Simulation summary

Calculations on YIrGa4 (space group Cmcm) with DFT (r2SCAN) yield a single-crystal elastic constant C44 of 39.8 GPa, a single-crystal elastic constant C55 of 65.7 GPa and a single-crystal elastic constant C66 of 38.4 GPa.